Calculated properties

When Ca3Pd2Ag (P4/mmm) is calculated with DFT (PBEsol), the K0 is 55 GPa.
When Cu3TaTeS3 (No. 160) is calculated with DFT (r2SCAN), the K0 is 42 GPa.
When Al4P3As (Amm2) is calculated with GFN1-xTB (tight binding), the K0 is 70 GPa.
We ran DFT (PBEsol) on CaAg2Ga (No. 166) and found that its K0 is 44 GPa.
We ran r²SCAN+U on Mn(SO4)F (No. 2) and found that its K0 is 52 GPa.
When LiAlS2 (No. 122) is calculated with PET-OMat-S (machine-learned potential), the K0 is 46 GPa.
We ran DFT (r2SCAN) on LaRh2P2 (No. 139) and found that its K0 is 161 GPa.
We ran DFT (r2SCAN) on YScO2Se (No. 11) and found that its K0 is 89 GPa.
When Zn3Al7 (No. 12) is calculated with DFT (r2SCAN), the K0 is 90 GPa.
When WMoSe2S2 (P-6m2) is calculated with r²SCAN+rVV10, the K0 is 55 GPa.
When Ti4Cr2AlSn (No. 115) is calculated with DFT (r2SCAN), the K0 is 107 GPa.
We ran SevenNet-l3i5+D3(BJ) (machine-learned potential) on Ba4Ga6O12S (I-43m) and found that its K0 is 69 GPa.